lanthanum tin germanide (LaSnGe) (Cmcm)
functional: r2SCAN
plasma frequency ω_p: 4.64 eV
Fermi-surface rms average of v_F: 6.08 ×10⁵ m/s
ρ_0λ product: 15.3 ×10⁻¹⁶ Ω m²
plasma frequency along the direction where it is lowest: 2.71 eV
ħω_p (max): 5.51 eV
ρλ product along the best axis: 11.3 ×10⁻¹⁶ Ω m²

NiAl5 intermetallic (I4/mcm)
functional: r2SCAN
plasma frequency ω_p: 4.37 eV
Fermi-surface rms average of v_F: 7.06 ×10⁵ m/s
ρ_0λ product: 19.2 ×10⁻¹⁶ Ω m²
plasma frequency along the direction where it is lowest: 3.85 eV
ħω_p (max): 5.25 eV
ρλ product along the best axis: 13.7 ×10⁻¹⁶ Ω m²

zirconium zinc arsenide (Zr5ZnAs3) (P6_3/mcm)
functional: r2SCAN
plasma frequency ω_p: 2.70 eV
Fermi-surface rms average of v_F: 3.68 ×10⁵ m/s
ρ_0λ product: 27.2 ×10⁻¹⁶ Ω m²
plasma frequency along the direction where it is lowest: 2.62 eV
ħω_p (max): 2.86 eV
ρλ product along the best axis: 24.9 ×10⁻¹⁶ Ω m²

Mg2Pd3 (P4/mmm)
functional: r2SCAN
plasma frequency ω_p: 5.50 eV
Fermi-surface rms average of v_F: 7.28 ×10⁵ m/s
ρ_0λ product: 12.8 ×10⁻¹⁶ Ω m²
plasma frequency along the direction where it is lowest: 4.47 eV
ħω_p (max): 5.95 eV
ρλ product along the best axis: 11.0 ×10⁻¹⁶ Ω m²

Pd2CuAl intermetallic (Fm-3m)
functional: r2SCAN
plasma frequency ω_p: 7.36 eV
Fermi-surface rms average of v_F: 8.52 ×10⁵ m/s
ρ_0λ product: 8.03 ×10⁻¹⁶ Ω m²

Sr7Au3 intermetallic (P6_3mc)
functional: r2SCAN
plasma frequency ω_p: 1.84 eV
Fermi-surface rms average of v_F: 2.61 ×10⁵ m/s
ρ_0λ product: 40.5 ×10⁻¹⁶ Ω m²
plasma frequency along the direction where it is lowest: 1.82 eV
ħω_p (max): 1.89 eV
ρλ product along the best axis: 37.4 ×10⁻¹⁶ Ω m²

La4CuSn8 intermetallic (Pmm2)
functional: r2SCAN
plasma frequency ω_p: 3.53 eV
Fermi-surface rms average of v_F: 5.54 ×10⁵ m/s
ρ_0λ product: 24.6 ×10⁻¹⁶ Ω m²
plasma frequency along the direction where it is lowest: 1.58 eV
ħω_p (max): 4.47 eV
ρλ product along the best axis: 15.8 ×10⁻¹⁶ Ω m²

calcium palladium gallium antimonide (Ca2Pd4GaSb3) (P-4m2)
functional: r2SCAN
plasma frequency ω_p: 4.82 eV
Fermi-surface rms average of v_F: 6.35 ×10⁵ m/s
ρ_0λ product: 13.9 ×10⁻¹⁶ Ω m²
plasma frequency along the direction where it is lowest: 4.29 eV
ħω_p (max): 5.07 eV
ρλ product along the best axis: 12.2 ×10⁻¹⁶ Ω m²

Ca2PdAu3Al4 intermetallic (P-4m2)
functional: r2SCAN
plasma frequency ω_p: 4.99 eV
Fermi-surface rms average of v_F: 6.50 ×10⁵ m/s
ρ_0λ product: 13.6 ×10⁻¹⁶ Ω m²
plasma frequency along the direction where it is lowest: 3.40 eV
ħω_p (max): 5.62 eV
ρλ product along the best axis: 10.8 ×10⁻¹⁶ Ω m²

ScHf5Zr2 intermetallic (Fmm2)
functional: r2SCAN
plasma frequency ω_p: 3.50 eV
Fermi-surface rms average of v_F: 4.15 ×10⁵ m/s
ρ_0λ product: 17.3 ×10⁻¹⁶ Ω m²
plasma frequency along the direction where it is lowest: 3.13 eV
ħω_p (max): 3.73 eV
ρλ product along the best axis: 15.9 ×10⁻¹⁶ Ω m²

Pd3Cu2Ag intermetallic (P4/mmm)
functional: r2SCAN
plasma frequency ω_p: 6.45 eV
Fermi-surface rms average of v_F: 6.97 ×10⁵ m/s
ρ_0λ product: 9.32 ×10⁻¹⁶ Ω m²
plasma frequency along the direction where it is lowest: 5.81 eV
ħω_p (max): 6.74 eV
ρλ product along the best axis: 8.02 ×10⁻¹⁶ Ω m²

LaMg5Ir2 intermetallic (Immm)
functional: r2SCAN
plasma frequency ω_p: 4.13 eV
Fermi-surface rms average of v_F: 6.14 ×10⁵ m/s
ρ_0λ product: 18.7 ×10⁻¹⁶ Ω m²
plasma frequency along the direction where it is lowest: 3.97 eV
ħω_p (max): 4.29 eV
ρλ product along the best axis: 16.2 ×10⁻¹⁶ Ω m²

Y3Co2 intermetallic (Pnnm)
functional: r2SCAN
plasma frequency ω_p: 1.08 eV
Fermi-surface rms average of v_F: 1.26 ×10⁵ m/s
ρ_0λ product: 60.3 ×10⁻¹⁶ Ω m²
plasma frequency along the direction where it is lowest: 0.99 eV
ħω_p (max): 1.14 eV
ρλ product along the best axis: 56.8 ×10⁻¹⁶ Ω m²

ZrRu3B2 (P6/mmm)
functional: r2SCAN
plasma frequency ω_p: 4.86 eV
Fermi-surface rms average of v_F: 3.75 ×10⁵ m/s
ρ_0λ product: 9.11 ×10⁻¹⁶ Ω m²
plasma frequency along the direction where it is lowest: 4.05 eV
ħω_p (max): 6.15 eV
ρλ product along the best axis: 6.24 ×10⁻¹⁶ Ω m²

Ca3Zn2Al7 intermetallic (R-3m)
functional: r2SCAN
plasma frequency ω_p: 4.82 eV
Fermi-surface rms average of v_F: 7.10 ×10⁵ m/s
ρ_0λ product: 16.1 ×10⁻¹⁶ Ω m²
plasma frequency along the direction where it is lowest: 4.11 eV
ħω_p (max): 5.13 eV
ρλ product along the best axis: 14.1 ×10⁻¹⁶ Ω m²

Hf3Zr3AlSb2 (P-62m)
functional: r2SCAN
plasma frequency ω_p: 1.86 eV
Fermi-surface rms average of v_F: 3.00 ×10⁵ m/s
ρ_0λ product: 44.4 ×10⁻¹⁶ Ω m²
plasma frequency along the direction where it is lowest: 1.28 eV
ħω_p (max): 2.67 eV
ρλ product along the best axis: 22.5 ×10⁻¹⁶ Ω m²